First-principles data

| Formula | Space group | System | Method | Surface IP (G0W0) [eV] | G0W0 electron affinity of the most stable surface [eV] |
|---|---|---|---|---|---|
| Bi(N₃)₃ | R-3, no. 148 | (0001) face | band alignment in G0W0 (on r2SCAN's bands) | 8.42 | 4.05 |